DFT results

MnPb8O in P4/nmm, no. 129 by r2SCAN => conventional cell volume 558.4 Å³, number of atoms in the cell 20
Na2LaSbTe4 in P2/m, no. 10 by HSEsol => conventional cell volume 258.1 Å³, number of atoms in the cell 8, volume per atom 32.26 Å³
Ti3Mo2Al in P4/mmm, no. 123 by LDA => conventional cell volume 91.29 Å³, number of atoms in the cell 6
TiAuCu2 in P4/mmm by PBEsol => conventional cell volume (4 atoms) 56.58 Å³
Ba2SrLa3N3O3 in Cm by r2SCAN+D3(BJ) => conventional cell volume (24 atoms) 459.5 Å³
Y5Ru19P12 in P-62m, no. 189 by r2SCAN => conventional cell volume (36 atoms) 532.1 Å³
RbTl2Sn2Cl7 in Imm2, no. 44 by r2SCAN+rVV10 => conventional cell volume 799.7 Å³, number of atoms in the cell 24, volume per atom 33.32 Å³
Lu2Cr2C3 in C2/m, no. 12 by PET-MAD-S 1.6 (machine-learned potential) => conventional cell volume 175.1 Å³, number of atoms in the cell 14
Cs2NaInCl6 in Fm-3m by r2SCAN => conventional cell volume (Z = 4) 1176 Å³
Fr2Tl3InCl6 in Amm2, no. 38 by r2SCAN => conventional cell volume (Z = 2) 908.0 Å³, volume per atom 37.83 Å³
NaAgHgTe2 in P-4m2 by PET-OMAD-S (machine-learned potential) => conventional cell volume 148.4 Å³, number of atoms in the cell 5
SrMg23O24 in Cmmm, no. 65 by HSE06 => conventional cell volume 925.4 Å³, number of formula units Z 2, volume per atom 9.640 Å³
Pd (palladium) by r2SCAN => conventional cell volume 59.91 Å³, number of atoms in the cell 4
Y-211 (Y211) by PBE0 => conventional cell volume 490.7 Å³, number of atoms in the cell 36, volume per atom 13.63 Å³
Na3Ba(NO3)4 in R32, no. 155 by r2SCAN => conventional cell volume (hexagonal axes) 814.8 Å³, number of formula units Z 3, volume per atom 13.58 Å³
InN (indium nitride) in F-43m, no. 216 by r2SCAN => conventional cell volume 125.0 Å³, number of atoms in the cell 8, volume per atom 15.62 Å³
Ga2AsCl in Pmn21 by MACE-MPA-0 (machine-learned potential) (remark: doubtful: it relaxed to a cell whose proportions differ from the given one's by over 8%) => conventional cell volume 232.0 Å³, number of formula units Z 2
YFeRu in Imma by r2SCAN => conventional cell volume 207.5 Å³, number of formula units Z 4
HgZn2Te3 in Imm2, no. 44 by PBEsol => conventional cell volume 358.7 Å³, number of atoms in the cell 12
Mg2Bi3SbO12 in Cmm2, no. 35 by r2SCAN+D3(BJ) => conventional cell volume 439.6 Å³, number of formula units Z 2
CuPdO2 in Pmna, no. 53 by r2SCAN+U => conventional cell volume 92.80 Å³, number of formula units Z 2
Zn2SSe in F-43m, no. 216 by AM05 => conventional cell volume 1336 Å³, number of formula units Z 16
Sn5Si3 in Cm, no. 8 by SG4 => conventional cell volume 456.7 Å³, number of formula units Z 2, volume per atom 28.55 Å³
Hf2ZrO6 in P-3m1, no. 164 by r2SCAN => conventional cell volume (Z = 1) 97.65 Å³
Co4GeSi3 in R3, no. 146 by GFN1-xTB (tight binding) => conventional cell volume (hexagonal axes) 278.5 Å³, number of formula units Z 3
Ga5P3As2 in I-4m2, no. 119 by PBEsol+D3(BJ) => conventional cell volume 418.8 Å³, number of formula units Z 2
Ni3Ag2CuSn2 in Pm by PBEsol => conventional cell volume 116.1 Å³, number of formula units Z 1, volume per atom 14.51 Å³
LaAuO3 in Ama2, no. 40 by r2SCAN => conventional cell volume 302.7 Å³, number of atoms in the cell 20
Na2Se3 in Cmc21 by PBEsol => conventional cell volume (Z = 4) 473.4 Å³
Sr2MgGa7 in P-4m2, no. 115 by r2SCAN => conventional cell volume (10 atoms) 213.6 Å³
CaTi2S4 in Imma, no. 74 by PBEsol => conventional cell volume (Z = 4) 578.6 Å³
In2AlGaP3As in Cm by PBE+D3(BJ)-ATM => conventional cell volume (16 atoms) 375.4 Å³, volume per atom 23.46 Å³